Simulation summary

BaBe$_2$F$_8$Mn in C2/m, monoclinic by r2SCAN+U → mean electron mass 0.60 m_e